{"compound": "La2ScPd4Sn3", "space_group": "P-4m2", "system": "119Sn Mössbauer spectrum", "method": "DFT (r2SCAN)", "mean isomer shift against CaSnO3 or SnO2 [mm/s]": 1.65}
{"compound": "Sr2MgPt2Sn3", "space_group": "Cm", "system": "119Sn Mössbauer spectrum", "method": "DFT (r2SCAN)", "mean isomer shift against CaSnO3 or SnO2 [mm/s]": 1.91}
{"compound": "Ba2CaAg3Sn4", "space_group": "P-4m2", "system": "119Sn Mössbauer spectrum", "method": "DFT (r2SCAN)", "mean isomer shift against CaSnO3 or SnO2 [mm/s]": 2.15}
{"compound": "Sn4(C2O4)(PO4)2", "space_group": "P2_1/c", "system": "119Sn Mössbauer spectrum", "method": "DFT (r2SCAN)", "mean isomer shift against CaSnO3 or SnO2 [mm/s]": 3.37}